DFT results

Within DFT-r2SCAN, Rh2Pd3Pt3 in Immm, No. 71 is found to have a net magnetic moment of 4.61 μB per formula unit.
Within DFT-PBE, CuCoNi2 in F-43m, No. 216 (remark: another spin order may be lower) is found to have a net magnetic moment per formula unit of 2.76 μB.